| Formula | Symmetry | Functional | Remark | Magnetic moment [μB per atom] |
|---|---|---|---|---|
| CaZnTeSe | R3m, #160 | r2SCAN+rVV10 | - | 0.0 |
| L12 Co3Pt | - | MGGAC | - | 1.5 |
| millerite (NiS) | R3m | HSEsol | - | 0.0 |
| Ce2AsO2 | P63/mmc, #194 | r2SCAN | the magnetic order is undecided | 0.0 |